Calculated properties

CdS in P63mc, on the lattice of CdSe by PBEsol → electron effective mass 0.10 electron masses; vs measured: unstrained CdS (wurtzite, P63mc): electron mass 0.21 m_e (300 K)
NaYbW2O8 in I-4 by r2SCAN (remark: the magnetic order is undecided) → largest atomic moment 0.94 μB, magnetisation 0.08 T, lead of parallel spins over the best other order 0.0 meV per magnetic atom
Cs<sub>2</sub>Mo<sub>3</sub>O<sub>9</sub>(SeO<sub>3</sub>) in P6<sub>3</sub> by r2SCAN → density 4.70 g/cm³, energy above competing phases -33 meV/atom, cohesive energy 5.05 eV/atom
ThZnSi in P63/mmc by r2SCAN → density 8.59 g/cm³, energy above competing phases -90 meV/atom, cohesive energy 4.71 eV/atom, states at Fermi level 0.21 per eV per atom
stannite-type copper cobalt tin selenide by r2SCAN+rVV10 → density 5.77 g/cm³, energy above competing phases 20 meV/atom, cohesive energy 3.77 eV/atom; vs measured: density 5.6699 g/cm³ (tetragonal, X-ray density)
TaO2F in P4/mmm by revPBE (remark: doubtful) → hole mass (harmonic mean over directions) 1.817 m_e
CaTiN<sub>2</sub> in P6<sub>3</sub>/mmc by r2SCAN → density 4.20 g/cm³, cohesive energy 5.67 eV/atom
RbBi<sub>2</sub>F<sub>7</sub> in Cmm2 by G0W0 with spin-orbit coupling → calculated band gap 6.3 eV
Tb2AuCd in P4/mmm by r2SCAN (remark: 4f moments left out) → magnetic moment 0.0 μB per atom
Cs2AgYBr6 in P4/mmm by PET-OMat-S (machine-learned potential) → elastic constant C44 3.09 GPa
barium cobalt orthosilicate in P1 by PET-OMat, harmonic, on a structure that the potential relaxed and DFT didn't → lowest optical phonon at Γ (negative if imaginary) by a learned potential 21 cm⁻¹, highest phonon at Γ without the LO shift by a learned potential 940 cm⁻¹, lowest phonon among the waves that double the cell (negative if imaginary) by a learned potential -41 cm⁻¹, most imaginary phonon (negative, or 0 if there is none) by a learned potential -41 cm⁻¹, top of the phonon spectrum by a learned potential 943 cm⁻¹
Ti5Nb in P-62m by r2SCAN → density 5.25 g/cm³, energy above competing phases 73 meV/atom, cohesive energy 4.90 eV/atom, states at Fermi level 1.35 per eV per atom
Na<sub>3</sub>Y<sub>2</sub>LuS<sub>6</sub> in C2/m by PBEsol → mean distance from Y to its 6 nearest neighbours 2.718 Å, mean distance from Lu to its 6 nearest neighbours 2.678 Å
HfNi<sub>2</sub> in Fd-3m, lattice fixed to that of YNi<sub>2</sub> by r2SCAN → magnetic moment 0.0 μB per atom
Ba<sub>2</sub>PdTiO<sub>6</sub> in Fm-3m by the Bethe-Salpeter equation (on r2SCAN's bands) → binding energy of the lowest singlet exciton by the Bethe-Salpeter equation 0.151 eV
K8Ni2Mo3O16 in C2, double counting: following, kelvin: 600 by PBEsol+DMFT at 600 K, paramagnetic → paramagnet's gap by DMFT 1.4 eV, paramagnet's largest lasting local moment along one axis by DMFT 1.1 μB, largest instantaneous local moment along one axis by DMFT 1.34 μB